DFT results

half-Heusler HfRuSb, (110) surface plane, 4.4 Å film by PBEsol+DMFT => Sommerfeld constant 9.384 mJ/(mol K²)
BaCaSe2 (R-3m) by PET-OMAD-S (machine-learned potential) => wavenumber of the lowest-lying optical phonon at the Brillouin zone centre (negative if imaginary) 94.99 1/cm, isotropically averaged linear thermal expansion coefficient (TEC) at 300 K 15.42 ×10⁻⁶ K⁻¹, basal-plane linear expansion coefficient α⊥ at 300 K 15.68 ×10⁻⁶ K⁻¹, linear expansion coefficient α∥c at 300 K 14.91 ×10⁻⁶ K⁻¹, overall Grueneisen parameter (T = 300 K) 1.492, Cp(300 K) 98.84 J/(mol K)
AlPSe₃S (P1) by r2SCAN+rVV10 => lattice vibrational entropy at 50 K 25.8 J/(mol K), lattice vibrational entropy at 100 K 67.8 J/(mol K), lattice vibrational entropy at 200 K 135.6 J/(mol K), lattice vibrational entropy at 298 K 185.4 J/(mol K), lattice vibrational entropy at 600 K 282.6 J/(mol K), lattice vibrational entropy at 1000 K 357.6 J/(mol K)
LaFeCuC (P4/nmm) by r2SCAN => hull distance 161 meV per atom, cohesive energy (E_coh) 5.06 eV atom⁻¹, electronic DOS g(EF) 0.27 per eV per atom, γ_band 2.52 mJ/(mol K²), ρ_calc 7.38 g/cc
Cu₂MgAlSe₄ (I4̄2m) by r2SCAN => hull distance 33 meV per atom, cohesive energy (E_coh) 3.67 eV atom⁻¹, electronic DOS g(EF) 0.66 per eV per atom, γ_band 12.32 mJ/(mol K²), ρ_calc 4.56 g/cc
Ti2VSn2S10 (C2/m) by PBEsol+DMFT => Sommerfeld constant 46.09 mJ/(mol K²)
Fe₂Mo (P6₃/mmc), (101̄0) surface plane, 4.0 Å film by PBEsol+DMFT => Sommerfeld constant 46.23 mJ/(mol K²)
VW₂CN₂ (P6̄m2) by PBEsol+DMFT => Sommerfeld constant 7.314 mJ/(mol K²)
Ti₂VGa₂ (P4/mbm) by r2SCAN => hull distance 31 meV per atom, cohesive energy (E_coh) 4.37 eV atom⁻¹, electronic DOS g(EF) 0.43 per eV per atom, γ_band 5.05 mJ/(mol K²), ρ_calc 5.98 g/cc
La2RuZn4 (P4/nmm) by r2SCAN => hull distance 0.0 meV per atom, cohesive energy (E_coh) 3.25 eV atom⁻¹, electronic DOS g(EF) 0.25 per eV per atom, γ_band 4.13 mJ/(mol K²), ρ_calc 7.63 g/cc
Ba₇Au₂N₂ (C2/m) by r2SCAN => hull distance 95 meV per atom, cohesive energy (E_coh) 3.31 eV atom⁻¹, electronic DOS g(EF) 0.65 per eV per atom, γ_band 16.9 mJ/(mol K²), ρ_calc 4.76 g/cc, spin-orbit-corrected formation energy per atom -0.518 eV atom⁻¹
TaZnGaAl (I4̄m2) by r2SCAN => hull distance 109 meV per atom, cohesive energy (E_coh) 4.13 eV atom⁻¹, electronic DOS g(EF) 0.30 per eV per atom, γ_band 2.80 mJ/(mol K²), ρ_calc 9.26 g/cc, spin-orbit-corrected formation energy per atom -0.169 eV atom⁻¹
Hf₄ZrMo (C2/m) by r2SCAN => hull distance 66 meV per atom, cohesive energy (E_coh) 6.11 eV atom⁻¹, electronic DOS g(EF) 1.09 per eV per atom, γ_band 15.42 mJ/(mol K²), ρ_calc 11.71 g/cc, spin-orbit-corrected formation energy per atom 0.014 eV atom⁻¹
Ag₂ZnInS₄ (I4̄) by r2SCAN => hull distance 73 meV per atom, cohesive energy (E_coh) 3.16 eV atom⁻¹, electronic DOS g(EF) 0.71 per eV per atom, γ_band 13.36 mJ/(mol K²), ρ_calc 4.79 g/cc
filled skutterudite CeFe₄P₁₂ by r2SCAN => lattice vibrational entropy at 50 K 10 J/(mol K), lattice vibrational entropy at 100 K 53 J/(mol K), lattice vibrational entropy at 200 K 190 J/(mol K), lattice vibrational entropy at 298 K 316 J/(mol K), lattice vibrational entropy at 600 K 583 J/(mol K), lattice vibrational entropy at 1000 K 792 J/(mol K)
Sr₅Ge₄ (Pnma) by r2SCAN => hull distance 34 meV per atom, cohesive energy (E_coh) 3.38 eV atom⁻¹, electronic DOS g(EF) 0.51 per eV per atom, γ_band 10.71 mJ/(mol K²), ρ_calc 4.29 g/cc
Zr₇₁Ta₁₉Cu₁₀ metallic glass by r2SCAN (remark: a learned potential made the glass; some cells are partly ordered) => phonon entropy at 300 K 4.86 k_B per atom, zero-point energy 23.7 meV per atom
Mg₂FeTaO₆ (R3) by r2SCAN+U => constant-volume heat capacity (Cv, 50 K) 16 J/(mol K), constant-volume heat capacity (Cv, 100 K) 60 J/(mol K), constant-volume heat capacity (Cv, 200 K) 143 J/(mol K), constant-volume heat capacity (Cv, 298 K) 186 J/(mol K), constant-volume heat capacity (Cv, 600 K) 230 J/(mol K), constant-volume heat capacity (Cv, 1000 K) 242 J/(mol K)
NiRuSi₂ (P2₁) by r2SCAN => hull distance 0.0 meV per atom, cohesive energy (E_coh) 5.66 eV atom⁻¹, electronic DOS g(EF) 0.10 per eV per atom, γ_band 1.00 mJ/(mol K²), ρ_calc 7.47 g/cc
Ti₂Sn (P6₃/mmc) by PBEsol+DMFT => Sommerfeld constant 1.668 mJ/(mol K²)
YHfSnN3 (Pnma) by PET-MAD, harmonic, on a structure that the potential relaxed and DFT didn't => first phononic band gap edge ratio from a machine-learned interatomic potential (upper/lower, 1 when there is no gap) 1, zero-point vibrational energy (ZPVE) from a machine-learning interatomic potential 57.1 meV per atom, vibrational entropy at 298 K from a machine-learning potential 140.4 J/(mol K)
Ti₅TaC₆ (C2/m) by r2SCAN => lattice vibrational entropy at 50 K 4 J/(mol K), lattice vibrational entropy at 100 K 25 J/(mol K), lattice vibrational entropy at 200 K 92 J/(mol K), lattice vibrational entropy at 298 K 164 J/(mol K), lattice vibrational entropy at 600 K 334 J/(mol K), lattice vibrational entropy at 1000 K 476 J/(mol K)
WRuAl₂ (Amm2) by PBEsol+DMFT => Sommerfeld constant 8.496 mJ/(mol K²)
PbAc₃Te₂ (Immm) by r2SCAN+rVV10 => hull distance 0.0 meV per atom, cohesive energy (E_coh) 4.79 eV atom⁻¹, electronic DOS g(EF) 0.34 per eV per atom, γ_band 4.80 mJ/(mol K²), ρ_calc 8.20 g/cc, spin-orbit-corrected formation energy per atom -1.527 eV atom⁻¹